First-principles data

GaAg2Rb3S4 (Pna2_1, orthorhombic); r²SCAN+rVV10; cell volume V (Z = 4): 1180 Å³